Simulation summary

Task: estimate the r²SCAN+rVV10 result for monoclinic Co2 Cu1 Se3 in P2/m.
Answer: V/N 16.0 Å3/atom

Task: estimate the r2SCAN result for a (1 1 1) slab of cubic Bi1 Lu3 O6 in Ia-3.
Answer: surface ionization energy 4.89 eV

Task: estimate the HSE06 result for holes in rock-salt ErSb in Fm-3m.
Answer: thermoelectric power at 600 K and a carrier density of 1e+18 cm⁻³ -9 μV/K, thermoelectric power at 600 K and a carrier density of 1e+19 cm⁻³ -9 μV/K, thermoelectric power at 600 K and a carrier density of 1e+20 cm⁻³ -8 μV/K and thermoelectric power at 600 K and a carrier density of 1e+21 cm⁻³ 8 μV/K

Q: What does r²SCAN+rVV10 give for orthorhombic Ba6 Bi3 O1 in Cmc21?
A: The Ba 5p orbital occupancy per atom is 5.9, the barycentre of the filled part of the Ba 5p band referenced to the Fermi energy is -14.56 eV, the Bi 6s orbital occupancy per atom is 1.8, the barycentre of the filled part of the Bi 6s band referenced to the Fermi energy is -10.43 eV, the Bi 6p orbital occupancy per atom is 4.8 and the barycentre of the filled part of the Bi 6p band referenced to the Fermi energy is -1.92 eV.

Q: What does r²SCAN+rVV10 give for a-Sb27As18Se55 (remark: a learned potential made the glass)?
A: The harmonic phonon specific heat at 500 K is 0.274 kJ/(kg K) and the harmonic phonon specific heat at 600 K is 0.275 kJ/(kg K).

Task: estimate the r2SCAN result for orthorhombic Ga1 Sn2 V2 in Cmce.
Answer: total magnetic moment per atom 0.00 Bohr magnetons per atom

Task: estimate the r2SCAN result for V3W in Cmcm.
Answer: average QTAIM atomic volume of V 11.8 Å^3 and average QTAIM atomic volume of W 20.5 Å^3

Task: estimate the HISS result for a (1 1 0) slab of tetragonal Co3 Ni2 Pd1 in P4/mmm (7.1 Å slab) (remark: doubtful: the cells may be in different spin or electronic states, so their differences needn't come from the stated change).
Answer: workfunction 4.27 eV